Calculated properties

C15 CaAl<sub>2</sub> by DFT (PBEsol) -> conventional cell volume 501.2 Å³, number of atoms in the cell 24, volume per atom 20.88 Å³
Ag<sub>2</sub>AmBr<sub>8</sub> [C2/m] by r2SCAN+rVV10 -> conventional cell volume 726.0 Å³, number of atoms in the cell 22
V<sub>2</sub>NiO<sub>3</sub>F<sub>3</sub> [Pc] by PBE+U -> unit cell volume (Z = 2) 204.3 Å³
In<sub>3</sub>Ga<sub>2</sub>Sb<sub>3</sub>As<sub>2</sub> [Imm2] by DFT (PBE) -> unit-cell volume 622.6 Å³, number of atoms in the cell 20, volume per atom 31.13 Å³
K<sub>2</sub>PtS<sub>2</sub> [Immm] by r2SCAN+rVV10 -> cell volume 236.2 Å³, number of formula units Z 2
ZrGeO<sub>4</sub> (zirconium orthogermanate) [I4<sub>1</sub>/amd] by r2SCAN meta-GGA -> unit cell volume 283.5 Å³, number of formula units Z 4
Ta<sub>2</sub>NbN<sub>3</sub> [Ima2] by DFT-LDA -> unit cell volume 264.8 Å³, number of atoms in the cell 24
CdHgZn<sub>2</sub>S<sub>4</sub> [R3m] by DFT-LDA -> conventional cell volume (hexagonal axes) 514.8 Å³, number of formula units Z 3